Calculated properties

DFT (r2SCAN) run on Sc6MnNi [R3m] finished: unit cell volume (hexagonal axes, Z = 9) = 1554 Å³, volume per atom = 21.58 Å³
DFT (r2SCAN) run on W2AlN3 [P-6m2] finished: conventional cell volume = 58.99 Å³, number of atoms in the cell = 6
r2SCAN+rVV10 run on BaScBi2 [C2/m] finished: unit cell volume = 571.0 Å³, number of atoms in the cell = 16, volume per atom = 35.69 Å³
rVV10 run on GeSeS [P2/m] finished: cell volume (6 atoms) = 132.7 Å³
r2SCANh run on Ba3Mo2O7 [I4/mmm] finished: conventional cell volume = 355.0 Å³, number of atoms in the cell = 24
r2SCAN+U run on KMg4Mn6O15 [Im-3m] finished: cell volume V = 566.3 Å³, number of atoms in the cell = 52
DFT (r2SCAN) run on V5Se3S [Cm] finished: conventional cell volume (Z = 2) = 277.4 Å³, volume per atom = 15.41 Å³
MACE-MPA-0 (machine-learned potential) run on In3Al3P2Sb3As [P1] finished: cell volume (12 atoms) = 338.6 Å³
DFT (r2SCAN) run on IrZn [P-6m2] finished: cell volume (2 atoms) = 27.66 Å³
r2SCAN+SOC run on Cs2CaZn2Se2S2 [C2/m] finished: cell volume V (Z = 2) = 508.0 Å³
DFT (PBE) run on Y4Pd3Sb8 [P-42m] finished: volume of the conventional unit cell (15 atoms) = 372.9 Å³
PBE+U run on BaLaCrO4 [Cmcm] finished: unit cell volume (Z = 4) = 405.7 Å³